First-principles data

1. ZrAuGa (space group F-43m, cubic): PET-OMAD, quasi-harmonic to first order (on a structure that the potential relaxed and DFT didn't) average linear thermal expansion coefficient at 300 K (machine-learning potential) 8.2 10⁻⁶/K, MLIP-predicted mean CLTE, 300 K to 1000 K 8.5 10⁻⁶/K, Grüneisen parameter γ at 300 K (MLIP) 1.59, linear thermal expansion coefficient along the a axis at 300 K from a machine-learning potential 8.2 10⁻⁶/K, b-axis CTE at 300 K (ML potential) 8.2 10⁻⁶/K, axial thermal expansivity (1/c)(dc/dT) at 300 K from an ML potential 8.2 10⁻⁶/K
2. LuCo6Ni6B6 (space group R-3m, rhombohedral): a learned potential, quasi-harmonic to first order, on a structure that the potential relaxed and DFT didn't average linear thermal expansion coefficient at 300 K (machine-learning potential) 8.0 10⁻⁶/K, MLIP-predicted mean CLTE, 300 K to 1000 K 9.3 10⁻⁶/K, Grüneisen parameter γ at 300 K (MLIP) 1.48, thermal pressure coefficient αK_T at 300 K (MLIP) 5.07 MPa/K, linear thermal expansion coefficient along the a axis at 300 K from a machine-learning potential 9.4 10⁻⁶/K, b-axis CTE at 300 K (ML potential) 9.4 10⁻⁶/K
3. Dy3Rh2PdBi3 (space group P-62m): a learned potential, quasi-harmonic to first order, on a structure that the potential relaxed and DFT didn't average linear thermal expansion coefficient at 300 K (machine-learning potential) 13.5 10⁻⁶/K, Grüneisen parameter γ at 300 K (MLIP) 2.17, thermal pressure coefficient αK_T at 300 K (MLIP) 3.97 MPa/K, linear thermal expansion coefficient along the a axis at 300 K from a machine-learning potential 18.2 10⁻⁶/K, b-axis CTE at 300 K (ML potential) 18.2 10⁻⁶/K, axial thermal expansivity (1/c)(dc/dT) at 300 K from an ML potential 4.2 10⁻⁶/K
4. LiBiF6 (space group R-3, rhombohedral): a learned potential, quasi-harmonic to first order, on a structure that the potential relaxed and DFT didn't average linear thermal expansion coefficient at 300 K (machine-learning potential) 54.2 10⁻⁶/K, Grüneisen parameter γ at 300 K (MLIP) 0.99, thermal pressure coefficient αK_T at 300 K (MLIP) 2.59 MPa/K, linear thermal expansion coefficient along the a axis at 300 K from a machine-learning potential 71.9 10⁻⁶/K, b-axis CTE at 300 K (ML potential) 71.9 10⁻⁶/K, axial thermal expansivity (1/c)(dc/dT) at 300 K from an ML potential 18.8 10⁻⁶/K
5. Zr5Si3N (space group P63/mcm): a learned potential, quasi-harmonic to first order, on a structure that the potential relaxed and DFT didn't average linear thermal expansion coefficient at 300 K (machine-learning potential) 7.4 10⁻⁶/K, MLIP-predicted mean CLTE, 300 K to 1000 K 8.1 10⁻⁶/K, Grüneisen parameter γ at 300 K (MLIP) 1.63, thermal pressure coefficient αK_T at 300 K (MLIP) 3.54 MPa/K, linear thermal expansion coefficient along the a axis at 300 K from a machine-learning potential 4.3 10⁻⁶/K, b-axis CTE at 300 K (ML potential) 4.3 10⁻⁶/K
6. GdNiZnGa3 (space group Cmcm, orthorhombic): a learned potential, quasi-harmonic to first order, on a structure that the potential relaxed and DFT didn't average linear thermal expansion coefficient at 300 K (machine-learning potential) 14.4 10⁻⁶/K, MLIP-predicted mean CLTE, 300 K to 1000 K 14.9 10⁻⁶/K, Grüneisen parameter γ at 300 K (MLIP) 1.73, thermal pressure coefficient αK_T at 300 K (MLIP) 4.05 MPa/K, linear thermal expansion coefficient along the a axis at 300 K from a machine-learning potential 14.9 10⁻⁶/K, b-axis CTE at 300 K (ML potential) 12.7 10⁻⁶/K
7. Mo2GaB2 (space group Cmmm, orthorhombic): a learned potential, quasi-harmonic to first order, on a structure that the potential relaxed and DFT didn't average linear thermal expansion coefficient at 300 K (machine-learning potential) 7.7 10⁻⁶/K, MLIP-predicted mean CLTE, 300 K to 1000 K 8.7 10⁻⁶/K, Grüneisen parameter γ at 300 K (MLIP) 1.85, thermal pressure coefficient αK_T at 300 K (MLIP) 5.40 MPa/K, linear thermal expansion coefficient along the a axis at 300 K from a machine-learning potential 4.3 10⁻⁶/K, b-axis CTE at 300 K (ML potential) 12.8 10⁻⁶/K
8. NiAs2O6 (space group P-31m): PET-OMat, quasi-harmonic to first order (on a structure that the potential relaxed and DFT didn't) average linear thermal expansion coefficient at 300 K (machine-learning potential) 9.6 10⁻⁶/K, MLIP-predicted mean CLTE, 300 K to 1000 K 11.5 10⁻⁶/K, Grüneisen parameter γ at 300 K (MLIP) 1.31, linear thermal expansion coefficient along the a axis at 300 K from a machine-learning potential 6.3 10⁻⁶/K, b-axis CTE at 300 K (ML potential) 6.3 10⁻⁶/K, axial thermal expansivity (1/c)(dc/dT) at 300 K from an ML potential 16.2 10⁻⁶/K